rVV10 predicts that a sheet of Hf2Ti2Se5Te3 in Pm (3 layers) has a cleavage energy of 0.42 J/m2.

HSE06 + SOC gives hole-type charge carriers in monoclinic Cu2SiS3 a Seebeck coefficient at 600 K (doping 1e+18 per cm³) of 711 μV/K, a Seebeck coefficient at 600 K (doping 1e+19 per cm³) of 513 μV/K, a Seebeck coefficient at 600 K (doping 1e+20 per cm³) of 318 μV/K and a Seebeck coefficient at 600 K (doping 1e+21 per cm³) of 143 μV/K.

PBEsol, from the optical spectrum gives Zr4SrTe8 in No. 12 (wavelength: 555, thickness: 200) a plasma energy of the free electrons of 2.76 eV.

r²SCAN predicts that GaZnCu2 in No. 59 has a mean Bader basin volume (Cu) of 12.5 Å³, a mean Bader basin volume (Zn) of 12.3 Å³ and a mean Bader basin volume (Ga) of 13.8 Å³.

r²SCAN predicts that Mn2LaSi2 in No. 139 has an electrons per atom (filled shells, La 5d) of 2.3, a band centre from the Fermi level (filled shells, La 5d) of -2.95 eV, an electrons per atom (filled shells, La 4f) of 0.2, a band centre from the Fermi level (filled shells, La 4f) of -1.96 eV, an electrons per atom (filled shells, Mn 3d) of 5.6 and a band centre from the Fermi level (filled shells, Mn 3d) of -3.25 eV.

r²SCAN gives Pd6MoNb in No. 25 a bulk modulus of 221 GPa.

r2SCANh gives AgCuAl2Te4 in I-4 a formation energy of -0.48 eV/atom.

LDA gives LiBaYICl5 in P1 an electron effective mass of 1.84 m_e.

r2SCAN+rVV10 gives fcc Al(110) deposited on orthorhombic OsAs2(010), fit 3 a shortest distance across of 2.43 Å and an interface dipole of -0.752 eV.

r2SCAN with HSE06 band edges gives interstitial O in ZrHf3O8 in No. 2 (at the chemical potential limit most favorable to the defect) a formation energy with Fermi level at valence band top (charge +2) of 1.20 eV, a formation energy with Fermi level at valence band top (charge +1) of 1.87 eV, a formation energy with Fermi level at valence band top (charge 0) of 2.86 eV, a formation energy with Fermi level at valence band top (charge -1) of 5.42 eV and a formation energy with Fermi level at valence band top (charge -2) of 7.44 eV.

HSE06+D3 predicts that AlInHgTe4 in No. 82 has a magnetic moment of 0.00 μB/atom.

HSE06 + SOC gives the In0.5Ga0.5As0.4375P0.5625–InP heterointerface on InP(001) an electron barrier from the first layer into the second of 0.0172 eV, a hole barrier from the first layer into the second of 0.307 eV, a calculated first layer's gap of 1.06 eV and a calculated second layer's gap of 1.38 eV.

vdW-DF-cx gives Li4IClBr2 in No. 82 a shear modulus (Hill average) of 5.00 GPa, a Young's modulus (Hill average) of 13.74 GPa, a highest zone-centre vibration of the computed cell of 385.6 cm⁻¹, an energy of mixing from Li2ClBr and Li2IBr in the I-42d structure of 6.435 meV/atom, a Poisson's ratio (Hill average) of 0.374 and a longitudinal speed of sound in a polycrystal of 3.015 km/s.

r2SCAN+U gives FeZn3Ca4Si8O24 in No. 1 a distance to the next valence band of its spin of 2.09 eV and a distance to the valence top of the other spin of 1.34 eV.

r²SCAN gives Sn2Ga4In in No. 15 an electrons per atom (filled shells, In 5s) of 1.3, a band centre from the Fermi level (filled shells, In 5s) of -4.54 eV, an electrons per atom (filled shells, In 5p) of 1.5, a band centre from the Fermi level (filled shells, In 5p) of -3.84 eV, an electrons per atom (filled shells, Ga 4s) of 1.2 and a band centre from the Fermi level (filled shells, Ga 4s) of -6.11 eV.

r2SCAN+rVV10 predicts that Ta2Te2Se in No. 12 has an elastic constant (C46) of -0.3 GPa.

PBEsol predicts that a 2D sheet of ZrSnS2Se2 (constrained to the SnGeS2Se2 lattice) has a mean distance to the nearest neighbour of 2.588 Å, a height between the outermost atoms of 3.366 Å and a mean distance from the Zr site to its 6 nearest neighbours of 2.625 Å.

HSE06 gives OsRb3O5 in No. 63 a calculated band gap of 1.42 eV.

PBEsol+D3 gives AuIn2 in Fm-3m (+1.5% uniaxial strain along [110]) a lowest optical phonon at the zone centre (negative if imaginary) of 120.4 cm⁻¹.

HSE06 gives a (11-20) slab of Ga2AuBa in No. 166 (t_film = 8.8 Å) a work function of 2.87 eV.

r2SCAN+rVV10 predicts that LaBaSb2Te6 in No. 14 has a hole mass (at 17° from [10−1]) of 0.14 m_e, a hole mass (along b) of 2.2 m_e and a hole mass (at 31° from the normal to the bc plane) of 2.9 m_e.

r²SCAN gives Ga3IrY2 in No. 194 an electrons per atom (filled shells, Y 4d) of 2.1, a band centre from the Fermi level (filled shells, Y 4d) of -2.73 eV, an electrons per atom (filled shells, Ir 5d) of 7.9, a band centre from the Fermi level (filled shells, Ir 5d) of -3.23 eV, an electrons per atom (filled shells, Ga 4s) of 1.0 and a band centre from the Fermi level (filled shells, Ga 4s) of -7.26 eV.

r2SCAN+rVV10 gives Ba2GeP2 in P21/c (at 600 K) a lattice thermal conductivity (a) of 1.1 W/(m K), a lattice thermal conductivity (b) of 1.2 W/(m K) and a lattice thermal conductivity (c) of 1.2 W/(m K).

r²SCAN predicts that In5AuSr2 in No. 63 has a colour CIELAB (L*) of 82, a colour CIELAB (a*) of 1, a colour CIELAB (b*) of -1 and a colour CIELAB (C*) of 2.